First-principles data

CsInCl₂ (C2/m, monoclinic) | r2SCAN + SOC | r2SCAN+SOC band gap: 3.01 eV
Rb2KCaBr5 (Immm) | r2SCAN + SOC | r2SCAN+SOC band gap: 4.33 eV